Calculated properties

Q: What does r²SCAN give for NbSnSb (Fmmm, #69)?
A: The Im ε<sub>inter</sub> at ħω = 0.5 eV is 30, the Im ε<sub>inter</sub> at ħω = 0.75 eV is 37, the Im ε<sub>inter</sub> at ħω = 1 eV is 23, the Im ε<sub>inter</sub> at ħω = 1.25 eV is 22, the Im ε<sub>inter</sub> at ħω = 1.5 eV is 21 and the Im ε<sub>inter</sub> at ħω = 2 eV is 23.

Q: What does r2SCAN shifted to the HSE06 gap give for NpO<sub>2</sub>(SO<sub>4</sub>) (P2<sub>1</sub>/c, #14)?
A: The refractive index at 589 nm nearly normal to the bc plane is 1.78, the n (λ = 589 nm, E at 8° to c) is 1.81 and the refractive index at 589 nm for light polarized along b is 1.83.

Q: What does r²SCAN give for CsCe<sub>2</sub>(PO<sub>4</sub>)<sub>3</sub> (R-3c, #167)?
A: The average Bader volume per Cs atom is 37.0 Å^3, the average Bader volume per Ce atom is 16.2 Å^3, the average Bader volume per P atom is 2.9 Å^3 and the average Bader volume per O atom is 18.0 Å^3.

Task: estimate the r2SCAN+rVV10 result for C22H40N14S4 (P-1).
Answer: hole mass 9° off the a-axis 5.0 mₑ, hole effective mass m<sub>h</sub>* at 20° to the [01−1] axis 11 mₑ and hole mass m<sub>h</sub> at 24° off the b-axis 44 mₑ

Task: estimate the r²SCAN result for Mg5In (P-62m).
Answer: reflectivity for light of wavelength 450 nm 89 %, reflectivity for light of wavelength 550 nm 89 %, reflectivity for light of wavelength 633 nm 89 % and reflectivity for light of wavelength 650 nm 89 %

Q: What does r²SCAN give for Sc<sub>4</sub>CoCu<sub>2</sub>Zn (R-3m, #166) (remark: metallic, and in good metals electrons carry most of the heat)?
A: The B/G ratio is 1.85, the longitudinal wave speed c<sub>L</sub> is 5.42 km/s, the S-wave velocity V<sub>S</sub> is 3.04 km/s, the mean sound velocity v<sub>m</sub> is 3.38 km/s, the Debye temperature θ<sub>D</sub> is 391 K and the minimal lattice thermal conductivity (k<sub>min</sub>) is 0.97 W/m·K.

Task: estimate the r²SCAN result for Ta<sub>3</sub>V<sub>8</sub>Pt (R3m, #160).
Answer: B<sub>0</sub> 211 GPa

Task: estimate the DD-r2SCANH with spin-orbit coupling result for chalcopyrite ZnSiAs2 (I-42d).
Answer: computed VBM–CBM gap 1.75 eV
In experiments on ZnSiAs2 (I-42d), the band gap is 1.7 eV (chalcopyrite, 298 K).

Q: What does r²SCAN give for Ba<sub>4</sub>Au<sub>2</sub>N (P2<sub>1</sub>/m, #11)?
A: The computed SOC-corrected band gap is 0.00 eV.

Task: estimate the r2SCAN+rVV10 result for RbVP<sub>2</sub>S<sub>7</sub> (C2, #5).
Answer: convex hull distance ΔE<sub>hull</sub> 0.0 meV/atom, E<sub>coh</sub> per atom 3.89 eV atom⁻¹ and ρ<sub>calc</sub> 2.68 g/cc

Q: What does r2SCAN+rVV10 give for C<sub>10</sub>H<sub>10</sub>Cl<sub>2</sub>Cr<sub>2</sub>N<sub>2</sub>O<sub>6</sub> (P2<sub>1</sub>/c, #14)?
A: The ΔE(VB1–VB2) is 0.00 eV.

Task: estimate the r²SCAN result for ordered Al<sub>0.75</sub>Ga<sub>0.25</sub>As<sub>0.75</sub>Sb<sub>0.25</sub> (Cm, #8).
Answer: average electron effective mass 0.18 mₑ

Q: What does AM05 give for TiTaPtAl<sub>5</sub> (Pmm2, #25)?
A: The formation energy per atom is -0.48 eV atom⁻¹.

Q: What does HSE give for CaMgSnO<sub>4</sub> (110) (Imma, #74) (half a plane of Ca termination above 2 O, from the bulk band edges)?
A: The surface ionization potential (IP) is 6.46 eV.

Task: estimate the OFR2 result for Ca<sub>2</sub>LaZn<sub>2</sub>Ga<sub>2</sub> (R-3m, #166).
Answer: density of electronic states g(E) within roughly 0.2 eV on either side of the Fermi level 0.470 states/eV per atom

Q: What does r2SCAN+U+rVV10 give for MgMnInCl<sub>5</sub> (C2/c, #15)?
A: The magnetic moment per atom is 0.00 μB per atom.

Q: What does r²SCAN give for Rb6ZnO4 (P63mc)?
A: The convex hull distance ΔE<sub>hull</sub> is 23 meV/atom, the E<sub>coh</sub> per atom is 2.81 eV atom⁻¹ and the ρ<sub>calc</sub> is 4.57 g/cc.

Task: estimate the r²SCAN result for Cu<sub>2</sub>O (P6<sub>4</sub>22, #181).
Answer: magnetic moment per atom 0.00 μB per atom

Task: estimate the HSE result for AlNbO<sub>4</sub> (C2/m, #12).
Answer: computed direct band gap 4.70 eV and computed SOC-corrected band gap 4.50 eV

Task: estimate the r2SCAN+rVV10 result for LaSb<sub>5</sub>O<sub>12</sub>(10-14) covered by rhombohedral germanium telluride (11-20).
Answer: work of separation 0.76 J/m2, closest atomic contact across the interface 1.79 Å and interfacial dipole energy -0.49 eV

Task: estimate the r²SCAN result for ScAsSe (001) (Pnma, #62) (Sc termination above Se).
Answer: surface energy γ 0.66 J/m2

Q: What does r²SCAN give for Mg<sub>4</sub>IrPd<sub>3</sub> (P4/mmm, #123)?
A: The B<sub>0</sub> is 116 GPa.

Q: What does HSE06 + spin-orbit coupling give for holes in 1T-ZrS2 (P-3m1)?
A: The S (300 K, doping 1e+18 cm⁻³) is 573 μV K⁻¹, the S (300 K, doping 1e+19 cm⁻³) is 374 μV K⁻¹, the S (300 K, doping 1e+20 cm⁻³) is 176 μV K⁻¹ and the S (300 K, doping 1e+21 cm⁻³) is 42 μV K⁻¹.

Q: What does r2SCAN+rVV10 give for AuBi (P6<sub>3</sub>/mmc, #194)?
A: The small-sphere absorption in water over the 400–700 nm range is 17 μm²/μm³ and the small-sphere absorption in water over the 700–1350 nm range is 3.1 μm²/μm³.

Q: What does HSE give for a native Pd interstitial in PdSeO<sub>3</sub> (C2/m, #12)?
A: The ε(+1/0) − E<sub>v</sub> is 1.26 eV and the E<sub>c</sub> − ε(+1/0) is 0.93 eV.

Q: What does PET-MAD-S 1.6 (machine-learned potential) give for BaZn<sub>2</sub>AgGe (I4mm, #107)?
A: The B<sub>0</sub> is 53 GPa.

Task: estimate the r2SCAN+rVV10 result for C<sub>9</sub>H<sub>21</sub>Bi (Pc, #7).
Answer: principal EFG component V<sub>zz</sub> at the Bi site -53.4 ×10²¹ V/m², asymmetry parameter η of the Bi EFG tensor 0.04, size of the Bi NMR quadrupolar coupling C<sub>Q</sub> 545 MHz and highest zero-field quadrupole resonance frequency of the Bi nuclei 90.7 MHz

Task: estimate the B3LYP result for La<sub>5</sub>Ge<sub>3</sub> (P6<sub>3</sub>/mcm, #193).
Answer: formation energy per atom -0.80 eV atom⁻¹

Q: What does r²SCAN give for Zr<sub>3</sub>O (11-26) (R32, #155) (half a plane of O termination above 3 Zr)?
A: The work function φ is 3.67 eV.

Q: What does PET-MAD-S 1.6 (machine-learned potential) give for ordered In<sub>0.5</sub>Ga<sub>1.5</sub>NAs (R3m, #160)?
A: The B<sub>0</sub> is 87 GPa.

Task: estimate the r²SCAN result for Li<sub>2</sub>BeCl<sub>4</sub> (Pnma, #62).
Answer: ΔE(VB1–VB2) 0.00 eV

Task: estimate the r²SCAN result for La<sub>2</sub>MgHf (P4/mmm, #123).
Answer: density of states at the Fermi level 0.98 per eV per atom